| Formula | Space group | Method | Result |
|---|---|---|---|
| Y2InSbO7 | Imma | r²SCAN | C44 97.9 GPa; C55 80.8 GPa; C66 105 GPa |
| Sr2P4O12·6H2O | P-1 | r²SCAN | C11 52.8 GPa; C12 28.6 GPa; C13 28.3 GPa; C22 88.9 GPa; C23 30.0 GPa; C33 91.9 GPa |
| Ba2AgSn2 | C2/m | r²SCAN | C46 -1.4 GPa |
| LaSbO4 | P2_1/c | r²SCAN | C44 57.8 GPa; C55 35.7 GPa; C66 54.4 GPa; C15 27.2 GPa; C25 29.0 GPa; C35 44.4 GPa |
| Sr2Nb2O7 | Cmcm | r²SCAN | C11 333 GPa; C12 73.9 GPa; C13 111 GPa; C22 172 GPa; C23 61.8 GPa; C33 247 GPa |
| Ba3BiTe | P21/m | r2SCAN+rVV10 | C44 4.1 GPa; C55 7.8 GPa; C66 23.6 GPa; C15 1.8 GPa; C25 -1.0 GPa; C35 1.9 GPa |
| Yb2O2S | P-3m1 | r²SCAN | C11 219 GPa; C12 93.3 GPa; C13 78.3 GPa; C33 209 GPa; C44 83.6 GPa; C14 4.6 GPa |
| La7Os4C9 | C2/m | r²SCAN | C46 -5.7 GPa |
| Na2NiVF7 | Imma | r2SCAN+U | C11 126 GPa; C12 50.0 GPa; C13 33.8 GPa; C22 109 GPa; C23 43.9 GPa; C33 101 GPa |
| Sr3Al2SbO9 | P-3m1 | r²SCAN | C11 321 GPa; C12 105 GPa; C13 90.6 GPa; C33 341 GPa; C44 101 GPa; C14 18.0 GPa |
| Ba4BiSbO | Cmcm | r2SCAN+rVV10 | C44 18.5 GPa; C55 26.7 GPa; C66 18.9 GPa |
| Ba5O4 | I4/m | r2SCAN+rVV10 | C11 90.3 GPa; C12 30.0 GPa; C13 32.5 GPa; C33 98.6 GPa; C44 28.8 GPa; C66 30.0 GPa |
| RuRh3Pt4 | C2/m | r²SCAN | C46 -25.3 GPa |
| PtAu2In6 | Immm | r²SCAN | C44 30.4 GPa; C55 23.1 GPa; C66 31.1 GPa |
| CsAsOF4 | P2_1/c | r²SCAN | C11 24.3 GPa; C12 13.7 GPa; C13 14.4 GPa; C22 25.5 GPa; C23 13.5 GPa; C33 40.6 GPa |
| LaInTe2 | R-3m | r2SCAN+rVV10 | C11 52.3 GPa; C12 14.1 GPa; C13 23.1 GPa; C33 49.5 GPa; C44 27.0 GPa; C14 12.1 GPa |